Simulation summary

When Cu$_{2}$MoTe$_{4}$ in I$\bar{4}$2m, tetragonal is calculated with M05-2X, the computed smallest direct gap is 2.964 eV.
When Cs$_{2}$Cu$_{2}$ZrTe$_{4}$ in C222, orthorhombic (biaxially strained by -1.5% in the (001) plane) is calculated with revM11, the computed smallest direct gap is 6.788 eV.
When Cu$_{2}$SiSe$_{3}$ in Cc, monoclinic ((010) in-plane biaxial strain of +2.25%, no out-of-plane cell relaxation) is calculated with hybrid DFT (HSE06), the computed smallest direct gap is 1.247 eV.
When Cs$_{2}$AlGaS$_{4}$ in C2, monoclinic is calculated with DD-r2SCANH, the computed smallest direct gap is 5.500 eV.
When CsGeSbCl6 in P312 is calculated with hybrid DFT (HSE06), the computed smallest direct gap is 3.918 eV.
When BeCd$_{3}$S$_{2}$Se$_{2}$ in R3m, rhombohedral (biaxially strained by -0.5% in the (10$\bar{1}$0) plane) is calculated with RS-DDH, the computed smallest direct gap is 2.017 eV.
When SbOF in P2$_{1}$, monoclinic is calculated with HSE06+D3(BJ), the computed smallest direct gap is 4.579 eV.
We ran HSE12 on the (110) facet of KAuC$_{2}$ in P4/mmm, tetragonal (6.0 Å thick film) and found that its computed smallest direct gap is 3.639 eV.
We ran r2SCAN+D3(BJ) on C$_{9}$H$_{8}$ClNO$_{3}$ in P$\bar{1}$, triclinic and found that its computed smallest direct gap is 3.421 eV.
When kesterite Cu$_{2}$ZnSnS$_{4}$ ((001) in-plane biaxial strain of +3.6%, no out-of-plane cell relaxation) is calculated with hybrid DFT (HSE06), the computed smallest direct gap is 1.262 eV, the total energy per atom referenced to zero strain is 22.49 meV per atom and the average in-plane stress (tensile positive) is 4.556 GPa.
We ran hybrid DFT (HSE06) on NaLaTl2I6 in R3 and found that its computed smallest direct gap is 4.163 eV and its orientationally averaged effective hole mass (harmonic average) is 1.682 m_e.
When Na$_{2}$CdCl$_{2}$Br$_{2}$ in I4/mmm, tetragonal is calculated with DFT (PBEsol), the computed smallest direct gap is 2.740 eV.